CoAl (P-6m2, no. 187)
functional: GGA-PBEsol
cell volume V (2 atoms): 23.79 Å³

HgCd2S2Te (Imm2, no. 44)
functional: PET-MAD-S 1.6 (machine-learned potential)
unit cell volume: 342.1 Å³
number of atoms in the cell: 12

MoSbI (P-6m2, no. 187)
functional: rev-vdW-DF2
cell volume V: 145.1 Å³
number of atoms in the cell: 6
volume per atom: 24.19 Å³

Mo4AlN5 (I4/mmm, no. 139)
functional: r²SCAN
volume of the unit cell (20 atoms): 194.2 Å³
volume per atom: 9.710 Å³

cobalt diarsenide (Fdd2, no. 43)
functional: r²SCAN
unit cell volume: 736.8 Å³
number of formula units Z: 16

PbSiC (Imm2, no. 44)
functional: vdW-DF-cx
cell volume (Z = 4): 228.6 Å³
volume per atom: 19.05 Å³

FeMn3S4 (P-3m1, no. 164)
functional: r²SCAN
cell volume V: 131.9 Å³
number of formula units Z: 1

GaCoLa2O6 (R-3, no. 148)
functional: r²SCAN
unit cell volume (hexagonal axes): 341.1 Å³
number of formula units Z: 3

CdFr4P2 (R-3m, no. 166)
functional: HSE
conventional cell volume (hexagonal axes, 21 atoms): 1010 Å³

Hf2IBr6 (P-1, no. 2)
functional: vdW-DF-cx
conventional cell volume (18 atoms): 578.0 Å³
volume per atom: 32.11 Å³

SnSiO4 (I-4, no. 82)
functional: GGA-PBE
unit cell volume (12 atoms): 221.8 Å³

V2LuNa3O8 (P2_1/c, no. 14)
functional: PBE+U
unit cell volume: 393.4 Å³
number of formula units Z: 2
volume per atom: 14.05 Å³

Ga3In8Ni9Rb2 (R-3m, no. 166)
functional: r2SCAN+rVV10
cell volume V (hexagonal axes, 66 atoms): 1296 Å³

tantalum nitride (I4_1md, no. 109)
functional: PET-MAD-S 1.6 (machine-learned potential)
volume of the conventional unit cell (Z = 4): 86.02 Å³

Ti4W (C2/m, no. 12)
functional: PET-OMAD-S (machine-learned potential)
unit cell volume: 161.8 Å³
number of formula units Z: 2

Mo3Nb2 (R-3m, no. 166)
functional: GGA-PBEsol
cell volume (hexagonal axes, Z = 3): 241.8 Å³